Simulation summary

| Crystal | Space group | Method | Remark | Result | experiment |
|---|---|---|---|---|---|
| HfScSb | I4/mmm, No. 139 | DFT-r2SCAN | - | energy above the convex hull 33 meV per atom; E_coh 5.05 eV per atom; total DOS at the Fermi energy 0.92 per eV per atom; band-structure Sommerfeld coefficient γ_band 6.48 mJ/(mol K²); calculated density 8.42 g/cm3; E_form (SOC) -0.738 eV per atom | - |
| In3Bi3Se8 | R-3m, No. 166 | r2SCAN+rVV10 | - | energy above the convex hull 89 meV per atom; E_coh 3.12 eV per atom; total DOS at the Fermi energy 0.21 per eV per atom; band-structure Sommerfeld coefficient γ_band 7.0 mJ/(mol K²); calculated density 6.35 g/cm3; E_form (SOC) -0.405 eV per atom | - |
| Ti8C5 | R-3m | DFT-r2SCAN | - | energy above the convex hull 21 meV per atom; E_coh 6.66 eV per atom; total DOS at the Fermi energy 0.34 per eV per atom; band-structure Sommerfeld coefficient γ_band 10.3 mJ/(mol K²); calculated density 4.58 g/cm3 | - |
| Ru2Sr2As2N | C2/m, No. 12 | DFT-r2SCAN | - | energy above the convex hull 0.0 meV per atom; E_coh 4.62 eV per atom; total DOS at the Fermi energy 0.45 per eV per atom; band-structure Sommerfeld coefficient γ_band 7.42 mJ/(mol K²); calculated density 6.49 g/cm3 | - |
| pyrite-type gold diantimonide (AuSb2) | - | DFT-r2SCAN | - | Cp at 300 K 75.0 J/(mol K); gravimetric heat capacity (T = 300 K) 0.170 J/g·K; electronic heat capacity 0.9 J/(mol K) | heat capacity 18.5 cal/(mol K) (298 K) |
| RhBaBN | P4/nmm, No. 129 | DFT-r2SCAN | - | energy above the convex hull 97 meV per atom; E_coh 5.40 eV per atom; total DOS at the Fermi energy 0.52 per eV per atom; band-structure Sommerfeld coefficient γ_band 4.92 mJ/(mol K²); calculated density 6.92 g/cm3 | - |
| Ag3PO4 (silver phosphate) | R3c, No. 161 | DFT-r2SCAN | - | 50 K vibrational entropy 48.0 J/(mol K); 100 K vibrational entropy 104.0 J/(mol K); 200 K vibrational entropy 183.2 J/(mol K); 298 K vibrational entropy 240.8 J/(mol K); 600 K vibrational entropy 359.2 J/(mol K); 1000 K vibrational entropy 455.2 J/(mol K) | Ag3PO4 (cubic, P-43n): standard entropy 258 J/(mol K) (298 K) |
| Ga4Pt3RhCa2 | P-4m2, No. 115 | DFT-r2SCAN | - | energy above the convex hull 0.0 meV per atom; E_coh 4.74 eV per atom; total DOS at the Fermi energy 0.36 per eV per atom; band-structure Sommerfeld coefficient γ_band 8.4 mJ/(mol K²); calculated density 9.39 g/cm3; E_form (SOC) -0.920 eV per atom | - |
| Al2PtNi2Ca | Cmmm, No. 65 | PBEsol+DMFT | - | electronic specific heat coefficient Cel/T 5.868 mJ/(mol K²) | - |
| Ba3SrPd | Pmn21 | r2SCAN+rVV10 | - | energy above the convex hull 10 meV per atom; E_coh 2.88 eV per atom; total DOS at the Fermi energy 0.49 per eV per atom; band-structure Sommerfeld coefficient γ_band 5.80 mJ/(mol K²); calculated density 3.94 g/cm3 | - |
| Ca2AsI | R-3m, No. 166 | r2SCAN+rVV10 | - | Cv (T = 50 K) 39.2 J/(mol K); Cv (T = 100 K) 71.6 J/(mol K); Cv (T = 200 K) 90.8 J/(mol K); Cv (T = 298 K) 95.6 J/(mol K); Cv (T = 600 K) 98.8 J/(mol K); Cv (T = 1000 K) 99.2 J/(mol K) | - |
| ZnMn2C | R-3m, No. 166 | DFT-r2SCAN | - | energy above the convex hull 28 meV per atom; E_coh 3.96 eV per atom; total DOS at the Fermi energy 0.48 per eV per atom; band-structure Sommerfeld coefficient γ_band 4.48 mJ/(mol K²); calculated density 6.88 g/cm3 | - |
| B2 PdSc | - | DFT-PBEsol | - | orientation-averaged linear thermal expansion coefficient αL(300 K) 13.38 10⁻⁶/K; Grüneisen parameter at 300 K 2.163; CP(T = 300 K) 50.02 J/(mol K); S_298.15 79.66 J/(mol K) | - |
| InMnMgS4 | Imma, No. 74 | DFT-r2SCAN | - | energy above the convex hull 52 meV per atom; E_coh 3.78 eV per atom; total DOS at the Fermi energy 0.17 per eV per atom; band-structure Sommerfeld coefficient γ_band 2.73 mJ/(mol K²); calculated density 3.64 g/cm3 | - |
| InPt2Ca2 | C2/c, No. 15 | DFT-r2SCAN | - | energy above the convex hull 0.0 meV per atom; E_coh 4.57 eV per atom; total DOS at the Fermi energy 0.32 per eV per atom; band-structure Sommerfeld coefficient γ_band 3.75 mJ/(mol K²); calculated density 8.58 g/cm3; E_form (SOC) -0.957 eV per atom | - |
| glassy Zn0.46In0.35Ga0.19O1.27 | - | r2SCAN+rVV10 | a learned potential made the glass | vibrational entropy S_vib at 300 K 2.72 k_B per atom; phonon zero-point energy 60.8 meV per atom | - |